Calculated properties

Fe2CoPd3Ni2 [R3m, no. 160] was studied in MACE-MPA-0 (machine-learned potential), where its unit cell volume (hexagonal axes, Z = 3) equals 316.4 Å³ and its volume per atom equals 13.19 Å³.

Within r²SCAN, Pd5Se4 [I4/m, no. 87] is found to have a unit cell volume (Z = 2) of 335.7 Å³.